| Formula | Symmetry | Method | Result |
|---|---|---|---|
| Li2MnOS | I212121, #24 | DFT (r2SCAN) | unit-cell volume 247.2 Å³; number of formula units Z 4 |
| LaPbHfAs3 | P21/m | DFT (PBEsol) | conventional cell volume 285.3 Å³; number of atoms in the cell 12 |
| Ca2Mg4SSe5 | P-1 | DFT (r2SCAN) | unit-cell volume 263.3 Å³; number of atoms in the cell 12; volume per atom 21.94 Å³ |
| A15 Ta3Ge | - | DFT (PBE) | cell volume V (Z = 2) 138.7 Å³; volume per atom 17.34 Å³ |
| V2FeCo | P4/mmm, #123 | DFT (r2SCAN) | cell volume 48.52 Å³; number of atoms in the cell 4 |
| CsCuSe | Cmcm, #63 | DFT (PBEsol) | cell volume V (12 atoms) 423.0 Å³ |
| InSb | I-4m2, #119 | DFT (PBE) | cell volume (Z = 2) 146.6 Å³; volume per atom 36.64 Å³ |
| Na6LaBi3 | R-3m, #166 | hybrid DFT (HSE06) | unit cell volume (hexagonal axes) 860.1 Å³; number of atoms in the cell 30; volume per atom 28.67 Å³ |
| AlSb | F-43m, #216 | r2SCAN+rVV10 | unit cell volume (Z = 4) 233.6 Å³ |
| V3Mn2Fe | P4/mmm, #123 | PET-OMat-S (machine-learned potential) | volume of the unit cell 70.95 Å³; number of atoms in the cell 6 |
| Sr3SiI2 | Immm, #71 | r2SCAN+rVV10 | cell volume V 447.4 Å³; number of formula units Z 2 |
| cubic perovskite BaNbO3 | - | DFT (r2SCAN) | cell volume (5 atoms) 68.92 Å³ |
| La2NbO4 | I-4m2 | DFT (r2SCAN) | volume of the conventional unit cell (Z = 8) 929.6 Å³ |
| NbZrSnO6 | P3m1, #156 | MACE-MPA-0 (machine-learned potential) | volume of the unit cell 104.7 Å³; number of formula units Z 1 |
| Sn2Mo2CGe3 | Pmm2, #25 | DFT (PBEsol) | unit cell volume (Z = 1) 160.2 Å³ |
| Sc2SbTe5 | P1 | r2SCAN+rVV10 | cell volume V (Z = 5) 1253 Å³; volume per atom 31.33 Å³ |
| WRh | P4/mmm | DFT (r2SCAN) | unit cell volume 29.24 Å³; number of atoms in the cell 2 |
| Ti2S | P63/mmc, #194 | DFT (LDA) | unit cell volume 91.05 Å³; number of atoms in the cell 6 |
| CuTaN2 | I-42d, #122 | HSE06+D3 | cell volume V (16 atoms) 197.1 Å³ |
| Ti2CoPt2Si4 | P-3m1, #164 | DFT (r2SCAN) | cell volume V 140.0 Å³; number of atoms in the cell 9 |
| Si2CGe | P3m1, #156 | DFT (r2SCAN) | cell volume V (4 atoms) 60.84 Å³; volume per atom 15.21 Å³ |
| LuAlS3 | C2/m, #12 | DFT (PBE) | conventional cell volume 421.5 Å³; number of atoms in the cell 20; volume per atom 21.08 Å³ |
| Ni2ZnSb | Fm-3m, #225 | BEEF-vdW | unit cell volume (16 atoms) 229.9 Å³ |
| ZrNbCN | P21/m | r2SCAN+D3(BJ)-ATM | unit cell volume (Z = 2) 93.45 Å³; volume per atom 11.68 Å³ |